Calculated properties

Task: estimate the DFT-r2SCAN result for Pr2US5 [Pnma].
Answer: site-projected moment m(U), neglecting 4f moments 1.87 μ_B

Q: What does r²SCAN+U give for perovskite SmMnO₃?
A: The site-projected moment m(Mn), neglecting 4f moments is 3.35 μ_B.